Simulation summary

Sc$_{2}$FeRuIn$_{2}$ intermetallic (space group Amm2, no. 38), +1.2% [100] uniaxial strain / MACE-MPA-0 (machine-learned potential) / lowest ω$_{opt}$(Γ) (< 0 if imaginary): 81.15 cm^-1
Pt$_{3}$Pd intermetallic (space group I4/mmm, no. 139), (001) biaxial strain, ε$_{∥}$ = +3%, ε$_{⊥}$ = 0 / PET-OMAD-S (machine-learned potential) / lowest ω$_{opt}$(Γ) (< 0 if imaginary): 97.22 cm^-1
MnAl (space group P4/mmm), at 10 GPa / BEEF-vdW / lowest ω$_{opt}$(Γ) (< 0 if imaginary): 361.2 cm^-1
Nb (niobium) (space group Fddd, no. 70), (010) biaxial strain, ε$_{∥}$ = +1.5%, ε$_{⊥}$ = 0 / PBEsol / lowest ω$_{opt}$(Γ) (< 0 if imaginary): 39.56 cm^-1